First-principles data

* Au2 Pd3 Sb2 (space group C2/m): r2SCAN mean Bader charge on palladium atoms -0.24 e, mean Bader charge on gold atoms -0.21 e, mean Bader charge on antimony atoms 0.56 e
* CsHg2Cl5 (space group P21/m): r2SCAN+rVV10 mean Bader charge on cesium atoms 0.88 e, mean Bader charge on mercury atoms 0.89 e, mean Bader charge on chlorine atoms -0.53 e
* Zr2Ru (space group I4/mmm): r2SCAN mean Bader charge on zirconium atoms 0.91 e, mean Bader charge on ruthenium atoms -1.70 e
* Ag5 Mg3 (space group P4/mmm): r2SCAN mean Bader charge on magnesium atoms 1.56 e, mean Bader charge on silver atoms -0.94 e
* Cu1 Li2 Nb1 S4 (space group Pmn2$_1$): r2SCAN mean Bader charge on lithium atoms 0.89 e, mean Bader charge on copper atoms 0.60 e, mean Bader charge on niobium atoms 1.95 e, mean Bader charge on sulfur atoms -1.08 e
* Ni3In (space group Pmmn): r2SCAN mean Bader charge on nickel atoms -0.17 e, mean Bader charge on indium atoms 0.51 e
* As2 K2 Si1 (space group Ibam): r2SCAN+rVV10 mean Bader charge on potassium atoms 0.78 e, mean Bader charge on silicon atoms 1.12 e, mean Bader charge on arsenic atoms -1.34 e
* As2 Br2 Hg3 (space group P$\bar{1}$): r2SCAN+rVV10 mean Bader charge on mercury atoms 0.30 e, mean Bader charge on arsenic atoms 0.02 e, mean Bader charge on bromine atoms -0.47 e